Ti4NiPd (No. 123) by PET-OMat-S (machine-learned potential) (remark: without LO-TO splitting) -> highest phonon wavenumber at q = 0 (without LO–TO splitting) 305 cm-1
VCo3 (No. 221) by r²SCAN (remark: without LO-TO splitting) -> highest phonon wavenumber at q = 0 (without LO–TO splitting) 255 cm-1
CoMo2Sb2O10 (No. 15) by r2SCAN+U -> Co 3d orbital occupancy per atom 7.1, barycentre of the filled part of the Co 3d band referenced to the valence band edge Ev -2.52 eV, Mo 4d orbital occupancy per atom 3.3, barycentre of the filled part of the Mo 4d band referenced to the valence band edge Ev -4.57 eV, Sb 5s orbital occupancy per atom 1.5, barycentre of the filled part of the Sb 5s band referenced to the valence band edge Ev -5.78 eV
AuGe4Te5 (No. 139) by r2SCAN+rVV10 -> DOS at EF with SOC 0.22 per eV per atom
Cs4CdNi3F12 (No. 166), at 300 K by r2SCAN+U -> lattice thermal conductivity along the a axis 1.5 W/m-K, κ_lat (b axis) 1.5 W/m-K, κL,c 1.9 W/m-K
InF2 (No. 15), at 300 K by r²SCAN -> median phonon mean free path for heat conduction 3.4 nm, median heat-carrier speed 1.7 km s⁻¹, median relaxation time of heat-carrying phonons 2.6 ps
lead tetrafluoride (001) deposited on ScPtSb(110) by r2SCAN+rVV10 -> work of interfacial separation 5.56 J/m2, shortest interatomic distance across the interface 1.85 Å
CsIn(SO4)2 (No. 147) by r²SCAN -> Vzz(Cs) 5.97 ×10²¹ V/m², EFG asymmetry parameter η at the Cs site 0.00, size of the Cs NMR quadrupolar coupling CQ 0.495 MHz, highest ν_NQR(Cs) 0.106 MHz, Vzz(In) -1.41 ×10²¹ V/m², EFG asymmetry parameter η at the In site 0.00
Sr2InWO6 (No. 14) by r2SCAN+U -> hole effective mass mh* at 14° from the (100) normal 2.7 m0, hole effective mass along the b axis 4.0 m0, hole band mass in a direction inclined at 14° to [001] 11 m0
K3CuS2 (No. 167), at 300 K by r2SCAN+rVV10 -> median phonon mean free path for heat conduction 27 nm, median heat-carrier speed 2.0 km s⁻¹, median relaxation time of heat-carrying phonons 11 ps
Rb2Ba3Cu2Sb2S10 (No. 2), substitutional As on the S site (As_S) (next to 1 Sb), 1 in 20 by PBEsol (remark: doubtful) -> total spin magnetic moment of the cell 0.333 μ_B, largest atomic spin magnetic moment 0.115 μ_B
CaAl2C2 (No. 164) by HSE06+SOC -> intrinsic S at T = 900 K (DOS scattering model) -707 μV K⁻¹
Ca6Ga2O (No. 14) by r²SCAN -> incompressibility 30 GPa
Ba2SrB6O12 (No. 167), electrons as charge carriers by HSE06+SOC -> maximum power factor per unit relaxation time (PF/τ) at room temperature 3.2 ×10¹⁰ W/(m K² s), maximum power factor per unit relaxation time (PF/τ) at 600 K 9.1 ×10¹⁰ W/(m K² s), maximum power factor per unit relaxation time (PF/τ) at 900 K 15 ×10¹⁰ W/(m K² s)
hexagonal GaP by LDA -> energy difference ΔE with respect to the zincblende phase 9.21 meV per atom
Fe2GeP (P21/c) by r²SCAN -> atomic volume 12.5 Å³/atom
LuBi(BO3)2 (No. 148), substitutional N on the O site (N_O), in the growth that favours it most by r2SCAN with HSE06 band edges (remark: further charges may be stable) -> E_form (EF at midgap) 2.61 eV
Y3BSe6 (Cmc21) by r2SCAN+rVV10 -> ΔE(VB1–VB2) 0.00 eV
calcium zirconate (010) deposited on cesium lead chloride (100) by r2SCAN+rVV10 -> work of interfacial separation 1.07 J/m2, shortest interatomic distance across the interface 2.39 Å, dipole-induced potential shift at the interface -0.521 eV
CsRb3Se2 (P-4m2) by LDA -> enthalpy of formation -1.11 eV per atom
hexagonal Sb2Te by r2SCAN+rVV10 -> incompressibility 35 GPa
Ba2Ni2In3 (No. 12) by r²SCAN -> Ni–In nearest-neighbor distance 2.64 Å, Ba–Ni nearest-neighbor distance 3.17 Å
V2FePt9 (No. 123) by r2SCAN+SOC -> magnetic anisotropy energy density 5.64 MJ/m³
PtZn6Ga12 (R-3) by r²SCAN -> ratio of absorption cross-section to particle volume for a small sphere suspended in water at wavelengths of 400 to 700 nm 7.1 μm²/μm³, ratio of absorption cross-section to particle volume for a small sphere suspended in water at wavelengths of 700 to 1350 nm 2.0 μm²/μm³